DFT results

DFT-PBE predicts that NbCoPtSi3 (Pmc21) has a unit cell volume of 175.3 Å³ and a number of atoms in the cell of 12.
DFT-r2SCAN gives zinc-blende CdS (F-43m) a unit cell volume of 203.6 Å³ and a number of formula units Z of 4.
DFT-r2SCAN gives Cu2Mg11O13 (Immm) a unit cell volume of 480.5 Å³ and a number of formula units Z of 2.
DFT-r2SCAN gives CsHfF3 (Pm-3m) a unit cell volume of 85.43 Å³, a number of formula units Z of 1 and a volume per atom of 17.09 Å³.
PW91 predicts that Cs2PtAuO6 (No. 225) has a unit cell volume (40 atoms) of 623.3 Å³.
DFT (LDA) predicts that CsPbI3 (Cmcm) has a unit cell volume of 834.4 Å³ and a number of formula units Z of 4.
DFT-r2SCAN predicts that La3Pd4In7 (No. 12) has a unit cell volume (28 atoms) of 651.6 Å³.
DFT-r2SCAN predicts that Ba2AlSnP (No. 11) has a unit cell volume of 354.1 Å³, a number of formula units Z of 2 and a volume per atom of 35.41 Å³.
DFT-r2SCAN gives K2GeO3 (No. 36) a unit cell volume (24 atoms) of 433.7 Å³ and a volume per atom of 18.07 Å³.
DFT-r2SCAN gives Ce2O2Te (P-3m1) a unit cell volume of 108.3 Å³ and a number of formula units Z of 1.
MACE-MPA-0+D3(BJ) (machine-learned potential) predicts that MgLa2MnO6 (No. 148) has a unit cell volume (hexagonal axes, Z = 3) of 355.7 Å³.
PET-OMat-S (machine-learned potential) gives MnSi6 (No. 63) a unit cell volume (28 atoms) of 381.6 Å³.
r²SCAN+rVV10 predicts that LiSmS2 (No. 166) has a unit cell volume (hexagonal axes) of 254.2 Å³, a number of formula units Z of 3 and a volume per atom of 21.18 Å³.
DFT-PBEsol predicts that Al3GaO6 (R-3) has a unit cell volume (hexagonal axes) of 531.2 Å³ and a number of atoms in the cell of 60.
DFT-r2SCAN gives Fe5NiAs6 (No. 8) a unit cell volume of 347.8 Å³ and a number of formula units Z of 2.
DFT-r2SCAN predicts that Cs2Rb3KBr6 (No. 65) has a unit cell volume of 876.2 Å³ and a number of formula units Z of 2.
DFT-PBE predicts that sulvanite Cu3NbS4 (No. 215) has a unit cell volume (Z = 1) of 169.8 Å³.
DFT-PBEsol predicts that Sn2WMoS8 (Pmm2) has a unit cell volume (12 atoms) of 233.6 Å³ and a volume per atom of 19.47 Å³.
optB86b-vdW predicts that Sn32GeS7F48 (R3) has a unit cell volume (hexagonal axes) of 5019 Å³ and a number of atoms in the cell of 264.
HSE06+D3 predicts that C24H15F6O8SbS8 (P-1) has a unit cell volume (62 atoms) of 743.3 Å³.
DFT-r2SCAN gives NaZnBiSb (No. 139) a unit cell volume of 450.7 Å³ and a number of atoms in the cell of 16.
r²SCAN+rVV10 predicts that K4OSe (No. 14) has a unit cell volume (12 atoms) of 351.6 Å³.
DFT-r2SCAN gives Ti2NiSn (P-4m2) a unit cell volume of 341.0 Å³ and a number of atoms in the cell of 20.
DFT (LDA) predicts that Si2Se3S (P21) has a unit cell volume of 289.6 Å³ and a number of formula units Z of 2.
DFT-PBE gives B4SbP3 (No. 215) a unit cell volume (8 atoms) of 105.7 Å³.
DFT-PBEsol gives ZrHfO4 (I41/a) a unit cell volume of 263.8 Å³ and a number of formula units Z of 4.
DFT-r2SCAN predicts that LiCa4Ge3 (No. 140) has a unit cell volume (32 atoms) of 833.3 Å³ and a volume per atom of 26.04 Å³.
PET-OMat-S (machine-learned potential) predicts that CrAg8 (No. 139) has a unit cell volume (18 atoms) of 318.3 Å³.
DFT-r2SCAN predicts that La2Au6Al (No. 164) has a unit cell volume of 195.1 Å³ and a number of atoms in the cell of 9.
PET-OMat-S (machine-learned potential) predicts that IrCo3GeSi3 (R3) has a unit cell volume (hexagonal axes, Z = 3) of 288.1 Å³.
DFT-PBEsol predicts that CdZnTe2 (Pmc21) has a unit cell volume of 247.4 Å³, a number of formula units Z of 2 and a volume per atom of 30.92 Å³.
DFT-r2SCAN predicts that Mn4FeAl5 (No. 123) (remark: doubtful: it relaxed to a cell whose proportions differ from the given one's by over 8%) has a unit cell volume of 132.5 Å³ and a number of atoms in the cell of 10.